{"formula": "BeZn₂O₃ (beryllium zinc oxide)", "sg": "Imm2", "xc": "optB86b-vdW", "volume of the unit cell [Å³]": 121.3, "number of formula units Z": 2}